ScPtPdCd [I-4m2] by PBEsol+DMFT → Sommerfeld coefficient 4.756 mJ/(mol K²)
Sr₂Rh₄NiBi₃ [P4̄m2, #115] by PBEsol+DMFT → Sommerfeld coefficient 24.55 mJ/(mol K²)
VCo [Pm3̄m, #221], +1.5% uniaxial deformation along [111] by PBEsol+DMFT → Sommerfeld coefficient 26.28 mJ/(mol K²)
Ti₂Ta₅ [R3̄m, #166] by PBEsol+DMFT → Sommerfeld coefficient 31.073 mJ/(mol K²)
RhGa₄ [P4̄2₁c, #114] by PBEsol+DMFT → Sommerfeld coefficient 3.640 mJ/(mol K²)
RuPt₃Ni₂ [P3m1, #156] by PBEsol+DMFT → Sommerfeld coefficient 43.386 mJ/(mol K²)
Ta₅Fe(110) surface [P4/mmm, #123], 6.7 Å thick layer by PBEsol+DMFT → Sommerfeld coefficient 23.928 mJ/(mol K²)
Ti₂InGa [P4/mmm, #123] by PBEsol+DMFT → Sommerfeld coefficient 10.232 mJ/(mol K²)